First-principles data

Q: What does r2SCAN+rVV10 give for Ba2SrSbN [P4/mmm]?
A: The shortest Sr–N distance is 2.61 Å, the shortest Ba–N distance is 2.73 Å and the shortest Ba–Sb distance is 3.78 Å.

Task: estimate the HISS+SOC result for Zn2In2GaGe [P1] ((001) in-plane biaxial strain of +1.6%, no out-of-plane cell relaxation).
Answer: computed E_gap 0.00 eV

Task: estimate the BEEF-vdW result for Sc4Rh3Cu [P4/mmm].
Answer: density of states within about 0.2 eV of the Fermi energy 0.450 states/eV per atom

Q: What does r2SCAN give for LaTaN3 [Cm]?
A: The 44 component of the elastic stiffness tensor in Voigt notation is 114 GPa, the 55 component of the elastic stiffness tensor in Voigt notation is 48.3 GPa, the 66 component of the elastic stiffness tensor in Voigt notation is 126 GPa, the 15 component of the elastic stiffness tensor in Voigt notation is 34.9 GPa, the 25 component of the elastic stiffness tensor in Voigt notation is -4.3 GPa and the 35 component of the elastic stiffness tensor in Voigt notation is -0.5 GPa.

Task: estimate the HSE06 result for Pt4NiAl2Si3 [Amm2] (remark: doubtful: it includes the strain energy of another functional's geometry).
Answer: heat of formation -0.59 eV atom⁻¹

Task: estimate the HSE06 result for KAgYBr6 [C2].
Answer: computed minimum direct band gap 1.28 eV

Q: What does r2SCAN give for the 193Ir Mössbauer spectrum of K3Ir2O6 [R-3]?
A: The mean IS (vs. metallic Ir) is -0.39 mm/s.

Q: What does r2SCAN give for La2Mg6Si3 [P-62m]?
A: The reflectivity (450 nm) is 53 %, the reflectivity (550 nm) is 59 %, the reflectivity (633 nm) is 60 % and the reflectivity (650 nm) is 60 %.

Task: estimate the PET-OMAD-S (machine-learned potential) result for Y3Tl3ZrTe8 [R-3m].
Answer: lowest optical phonon frequency at Γ (imaginary shown as negative) 28.04 cm⁻¹

Q: What does G₀W₀@r2SCAN give for CsCuTe4 [P2_12_12_1] (start: r²SCAN)?
A: The G0W0-corrected r2SCAN minimum direct band gap is 1.09 eV and the lowest direct bandgap relative to the fundamental bandgap (one-shot GW from r2SCAN) is 0.14 eV.

Task: estimate the MACE-MPA-0 (machine-learned potential) result for CoRuP2 [P2_1/m].
Answer: average volume per atom 12.7 A^3/atom

Q: What does HSE06 + SOC give for the In0.375Ga0.625As0.6875Sb0.3125/Al0.6875Ga0.3125Sb heterojunction, strained to InAs (001)?
A: The conduction-band edge of Al0.6875Ga0.3125Sb above that of In0.375Ga0.625As0.6875Sb0.3125 is 1.10 eV, the valence-band edge of In0.375Ga0.625As0.6875Sb0.3125 above that of Al0.6875Ga0.3125Sb is 0.0137 eV, the computed Eg(In0.375Ga0.625As0.6875Sb0.3125) is 0.188 eV and the computed Eg(Al0.6875Ga0.3125Sb) is 1.30 eV.

Q: What does PBEsol give for TlAsP2Se6 [P21]?
A: The electron effective mass m* is 0.35 m_0.

Task: estimate the r2SCAN with HSE06 band edges result for a V_Sn center in BaGaSnH [P3m1] (host decomposition products as atomic reservoirs).
Answer: defect formation energy ΔHD,q (q = -2, EF = EV) 3.00 eV

Q: What does r2SCAN give for U4Tc7Si6 [Im-3m]?
A: The density is 10.88 g/cm³, the energy relative to the most stable decomposition products is -78 meV per atom, the cohesive energy per atom is 6.11 eV atom⁻¹ and the electronic density of states at the Fermi level N(EF) is 0.49 per eV per atom.

Task: estimate the r2SCAN result for RuCuZn [P4/nmm].
Answer: reflectivity (450 nm) 62 %, reflectivity (550 nm) 65 %, reflectivity (633 nm) 66 % and reflectivity (650 nm) 66 %